Computed values

| crystal | space group | functional | result |
|---|---|---|---|
| VOF3 | Pc, monoclinic | r2SCAN+rVV10 | effective mass of holes at 15° to the bc-plane normal 7.0 mₑ; hole effective mass at 15 degrees from the crystallographic c direction 14 mₑ |
| TlZnCrCl6 | P312, trigonal | r2SCAN+U+rVV10 | effective mass of holes in the a–b plane 2.0 mₑ; hole effective mass along c 0.83 mₑ |